- cubic ZnS: PBE0 Debye characteristic temperature 361 K; vs observed: Debye temperature = 352 K (sphalerite, 77 K)
- Nb₆NiCu (I4/mmm, tetragonal): r²SCAN Fermi-level DOS projected onto Nb 4d orbitals (per eV per Nb atom) 0.98, Fermi-level DOS projected onto Ni 3d orbitals (per eV per Ni atom) 0.89, Fermi-level DOS projected onto Cu 3d orbitals (per eV per Cu atom) 0.21
- FeSbO₄ (I4₁md, tetragonal): HSE06, on the structure from r²SCAN+U ε∞ 4.65
- hexagonal BaVSe3 (P63/mmc): r²SCAN per-atom electron population of the occupied Ba(5p) states 6.0, barycentre of the filled part of the Ba 5p band referenced to the Fermi energy -13.30 eV, per-atom electron population of the occupied V(3d) states 3.7, barycentre of the filled part of the V 3d band referenced to the Fermi energy -2.05 eV, per-atom electron population of the occupied Se(4p) states 4.8, barycentre of the filled part of the Se 4p band referenced to the Fermi energy -2.56 eV